DFT results

r2SCAN+rVV10, quasi-harmonic to first order, at constant pressure, with the electrons' part, if any predicts that InSCl (No. 14) has a r2SCAN-calculated heat capacity Cp at 300 K of 70.5 J/(mol K).